Computed values

cubic As1 La1 O6 Ra2 (#225) by PET-MAD-S 1.6 (machine-learned potential) → Voigt–Reuss–Hill shear modulus 62.03 GPa, polycrystalline Young's modulus (Hill) 160.0 GPa, νH 0.289, speed of sound (longitudinal, polycrystalline) 5.046 km s⁻¹, transverse acoustic velocity vT in polycrystalline form 2.747 km s⁻¹, Debye temperature derived from elastic moduli 366.8 K
tetragonal Fe3 Pt1 (#139) by r²SCAN → ⟨ε2^inter⟩ (800–2500 nm) 34
triclinic C14H14Cl2CdN2O (#2) by HSE06+D3 → calculated VBM–CBM gap 2.88 eV
Pt(110)/MoO3(100) junction by r²SCAN+rVV10 (remark: this method failed a lab check: work of separation) → ideal work of separation 1.01 J m⁻²
monoclinic F7 V1 Y1 (#14) by r²SCAN+U → m(V) 0.77 Bohr magnetons
orthorhombic Bi1 In1 La4 N1 (#63) by r²SCAN+rVV10 → product of resistivity and electron mean free path along the least favourable axis 50.8 ×10⁻¹⁶ Ω m², current spin polarisation P 0.0 %
hexagonal NbSi2, at 600 K by r²SCAN → median MFP of heat-carrying phonons 30 nm, median velocity of the phonons responsible for heat conduction 4.5 km s⁻¹, median phonon scattering time for heat-carrying modes 6.5 ps
Sc4RhCo2Zn (R-3m) by r²SCAN → formation energy from the elements -0.48 eV per atom
orthorhombic Mn2 Nb4 Si5 (#72) by r²SCAN → calculated VBM–CBM gap 0.00 eV
tetragonal Nb1 Pt3 (#139) by r²SCAN → a 3.939 angstrom, lattice parameter c 8.060 angstrom
Al0.3125In0.6875As/GaSb0.875P0.125 interface on a (001) AlP0.1875Sb0.8125 substrate by HSE06+SOC → ΔEc (GaSb0.875P0.125 relative to Al0.3125In0.6875As) 0.441 eV, ΔEv (Al0.3125In0.6875As relative to GaSb0.875P0.125) -0.629 eV, calculated bandgap of Al0.3125In0.6875As 0.848 eV, calculated bandgap of GaSb0.875P0.125 0.660 eV
monoclinic Bi1 Cl6 Co1 Rb1 (#5) by HSE06 → calculated lowest direct bandgap 4.09 eV, calculated band gap with SOC 3.93 eV
tetragonal Ca1 Hf1 Pt1 (#129) by r²SCAN → Ca 3d partial density of states at the Fermi level per eV per Ca atom 0.50, Hf 5d partial density of states at the Fermi level per eV per Hf atom 0.99, Pt 5d partial density of states at the Fermi level per eV per Pt atom 0.13
Sr2Ti2AsF5 (R-3m) by r²SCAN+U → ρ_calc 4.21 g/cc, formation energy ΔEcp relative to the most competing phases 1 meV/atom
rhombohedral Cd1 Na4 P2 (#166) by r²SCAN+rVV10 → mean atomic volume 25.9 A^3/atom
tetragonal Cu2 In1 Tb2 (#127) by r²SCAN → mean Bader basin volume V_Bader of Tb 18.1 Å^3, mean Bader basin volume V_Bader of Cu 20.3 Å^3, mean Bader basin volume V_Bader of In 28.5 Å^3
Ba3Cu2O5 (Immm) by HSE06 (remark: doubtful: it includes the strain energy of another functional's geometry) → formation energy from the elements -1.78 eV per atom
amorphous Si92H8 at 2.391 g/cm³ by r²SCAN (remark: a learned potential made the glass) → ε(0) 17.075
AlGaSb2(110) covered by Nb3Os by r²SCAN with HSE06 band edges (remark: this method failed its lab check) → electron barrier height 0.44 eV, hole barrier height 0.41 eV
rhombohedral La1 O12 Sb5 (#166), H at an interstitial site, in the growth that favours it most by r²SCAN with HSE06 band edges → defect formation energy E^f for a mid-gap Fermi level 0.42 eV
paraelectric LiNbO3 (01-18) surface by r²SCAN → VBM depth below vacuum 7.35 eV
monoclinic Ge2 Pd1 Pt1 S4 Se2 (#8) by r²SCAN+rVV10 → formation energy from the elements -0.45 eV per atom
CoAsS (Pmn21) by r²SCAN+SOC (remark: The undoped crystal's own electrons and holes change the coefficient by 10 μV/K or more up to 10¹⁹ per cm³ at 300 K, up to 10²⁰ at 600 K and up to 10²⁰ at 900 K, and the second set's often at heavier doping and lower temperature too. Those values hang on the gap, and on giving electrons and holes the same relaxation time. r2SCAN usually makes a gap too narrow. HSE06 gives these bands a gap of 0.78 eV) → intrinsic Seebeck coefficient at 300 K 72 μV/K, intrinsic Seebeck coefficient at 600 K 36 μV/K, intrinsic Seebeck coefficient at 900 K 15 μV/K
Ag(110)/Ba3P4(010) junction by r²SCAN+rVV10 (remark: this method failed a lab check: work of separation) → ideal work of separation 0.97 J m⁻²